First-principles data

According to r2SCAN, NaAuPb (F-43m, cubic) has a cell volume (12 atoms) of 313.3 Å³ and a volume per atom of 26.11 Å³.

At the GFN1-xTB (tight binding) level, B2PAs (R3m, rhombohedral) shows a cell volume (hexagonal axes) of 150.2 Å³, a number of atoms in the cell of 12 and a volume per atom of 12.52 Å³.

At the r2SCAN level, Cs8PbMg3(SeO4)8·24H2O (P-1, triclinic) shows a cell volume of 1574 Å³ and a number of formula units Z of 1.

At the SCAN level, Y6InBiCO (F-43m, cubic) shows a cell volume of 902.6 Å³ and a number of formula units Z of 4.

According to r2SCAN, InAlAs2 (R3m) has a cell volume (hexagonal axes, 12 atoms) of 306.7 Å³.

At the PET-OMat-S (machine-learned potential) level, Ba3Bi2 (R-3, rhombohedral) shows a cell volume (hexagonal axes, 45 atoms) of 2148 Å³ and a volume per atom of 47.72 Å³.

At the r2SCAN level, yttrium vanadate (I41/amd, tetragonal) shows a cell volume (Z = 4) of 319.4 Å³ and a volume per atom of 13.31 Å³.

According to r2SCAN, K3Np2O5F2 (I4/mmm) has a cell volume (Z = 2) of 418.6 Å³ and a volume per atom of 17.44 Å³.

At the r2SCAN level, TaMo2Cr (P4mm) shows a cell volume of 60.76 Å³, a number of atoms in the cell of 4 and a volume per atom of 15.19 Å³.

At the optB88-vdW level, NbSnS4 (P2/m) shows a cell volume of 134.8 Å³ and a number of atoms in the cell of 6.

According to r²SCAN+rVV10, Ba2SbI (Fd-3m) has a cell volume (Z = 16) of 2894 Å³.

According to SevenNet-l3i5 (machine-learned potential), NaTi2O4 (Fd-3m, cubic) has a cell volume (Z = 8) of 662.4 Å³.

At the r²SCAN+rVV10 level, I-copper tungsten sulfide shows a cell volume (14 atoms) of 294.3 Å³.

At the rev-vdW-DF2 level, Zr3SSe5 (Cm, monoclinic) shows a cell volume of 445.2 Å³, a number of formula units Z of 2 and a volume per atom of 24.73 Å³.

According to r²SCAN+rVV10, AlSbO3 (R-3) has a cell volume (hexagonal axes, 30 atoms) of 416.7 Å³.

According to r²SCAN+D4, Ag4C2S5O (P1, triclinic) has a cell volume of 232.9 Å³ and a number of formula units Z of 1.